First-principles data

formula, symmetry, theory, result
Cd4SnSe5, I4/mmm, PET-MAD-S 1.6 (machine-learned potential), unit cell volume (Z = 2) 474.5 Å³
monoclinic Ta2S5, C2/c, DFT (r2SCAN), unit cell volume 616.5 Å³; number of atoms in the cell 28; volume per atom 22.02 Å³
monoclinic In2Ga4Te5Se, Cm, PET-MAD-S 1.6+D3(BJ) (machine-learned potential), unit cell volume (24 atoms) 745.6 Å³
tetragonal Nb4Co4Si7, I4/mmm, DFT (r2SCAN), unit cell volume (60 atoms) 771.6 Å³
Mg3HgS2SeTe, Cm, HISS, unit cell volume 425.0 Å³; number of atoms in the cell 16
stannite-type Cu2HgSnSe4, -, DFT (PBEsol), unit cell volume (Z = 2) 387.5 Å³
hexagonal Zr2CuAs2, P6_3/mmc, DFT (PBEsol), unit cell volume 174.8 Å³; number of formula units Z 2
tetragonal TlInSe2, I4/mcm, MACE-MPA-0 (machine-learned potential), unit cell volume 483.0 Å³; number of formula units Z 4
Mg2CuHg3O6, C2/m, MACE-MPA-0 (machine-learned potential), unit cell volume (24 atoms) 331.2 Å³
trigonal Bi2S3, P31c, DFT (r2SCAN), unit cell volume 534.4 Å³; number of atoms in the cell 20; volume per atom 26.72 Å³
rhombohedral Ga4AlN2As3, R3m, DFT (r2SCAN), unit cell volume (hexagonal axes) 537.3 Å³; number of formula units Z 3
rhombohedral K5CuSb2, R-3m, hybrid DFT (HSE06), unit cell volume (hexagonal axes) 871.5 Å³; number of atoms in the cell 24